Calculated properties

Formula; Space group; Theory; Remark; Result
beta-cristobalite SiO2; I-42d; AM05; -; "unit cell volume (12 atoms) 188.5 Å³; volume per atom 15.71 Å³"
Cu8Mg16In7MoSe32; P1; r²SCAN+rVV10; -; "unit cell volume 1598 Å³; number of formula units Z 1"
triclinic Br2 Pt1 Se6; P-1, No. 2; optB88-vdW; -; unit cell volume (9 atoms) 245.9 Å³
monoclinic Al1 Ga2 In2 N6 Sc1; Cm, No. 8; SevenNet-l3i5 (machine-learned potential); -; cell volume (Z = 2) 320.4 Å³
thortveitite-type indium disilicate; -; PBE; -; "unit cell volume 271.7 Å³; number of formula units Z 2; volume per atom 12.35 Å³"
orthorhombic Ba1 Ga1 N3 Th1 Ti1; Cmcm, No. 63; r2SCAN; -; "unit cell volume 506.0 Å³; number of formula units Z 4"
Ag2CuSn; P21/m; PBEsol; -; "conventional cell volume 134.3 Å³; number of formula units Z 2"
monoclinic Hg2 Mg1 Se4 Te2 Zn3; Cm, No. 8; r2SCAN; -; unit cell volume (Z = 2) 658.8 Å³
hexagonal cadmium sulfide; P6_3/mmc, No. 194; SevenNet-l3i5+D3(BJ) (machine-learned potential); -; "unit-cell volume 80.89 Å³; number of atoms in the cell 4"
trigonal Al2 Cd1 Cu1; P-3m1, No. 164; PBEsol; -; "unit cell volume (4 atoms) 72.44 Å³; volume per atom 18.11 Å³"
orthorhombic Ir1 Zn6; Cmmm, No. 65; r2SCAN; -; "conventional cell volume (14 atoms) 207.8 Å³; volume per atom 14.84 Å³"
tetragonal Ag2 Br1 Cl1; I-42d, No. 122; PET-MAD-S 1.6 (machine-learned potential); -; "unit-cell volume 456.9 Å³; number of atoms in the cell 16; volume per atom 28.56 Å³"
tetragonal Cu1 P3 Ti2; P-4m2, No. 115; PET-OMAD-S (machine-learned potential); -; volume of the conventional unit cell (Z = 1) 83.64 Å³
orthorhombic Hf1 S1 Se1; Pnma, No. 62; r2SCAN; doubtful: two programs disagree under PBEsol; "volume of the unit cell 256.0 Å³; number of formula units Z 4"
Hg4S2SeTe; P-4m2; PET-OMAD-S (machine-learned potential); -; "unit cell volume 227.1 Å³; number of atoms in the cell 8"
monoclinic Fe3 N8 Sr8; C2/m, No. 12; r2SCAN; -; "unit cell volume 714.0 Å³; number of formula units Z 2"
trigonal Al1 As1 Ga2 Sb2; P3m1, No. 156; BEEF-vdW; -; unit-cell volume (6 atoms) 171.0 Å³
trigonal Bi2 Ca1 Mn2; P-3m1, No. 164; PBEsol; not the ground state; conventional cell volume (5 atoms) 132.3 Å³
orthorhombic Na1 Sn3 Te4; Cmmm, No. 65; r²SCAN+rVV10; -; volume of the unit cell (Z = 2) 491.4 Å³
monoclinic In1 K1 S1; P2_1/m, No. 11; r²SCAN+rVV10+SOC; -; volume of the conventional unit cell (Z = 2) 173.1 Å³
monoclinic Nb1 O5 V1; Cm, No. 8; PBEsol; -; unit cell volume (14 atoms) 181.2 Å³
kesterite Ag2ZnGeS4; -; HSEsol; -; "unit cell volume 334.7 Å³; number of atoms in the cell 16"
tetragonal Al5 Pd1 Y1; P4/mmm, No. 123; BLYP; -; "unit cell volume 137.3 Å³; number of formula units Z 1"
orthorhombic Ga1 O5 Ra2 Sc1; Cmcm, No. 63; r2SCAN; -; volume of the unit cell (Z = 4) 575.6 Å³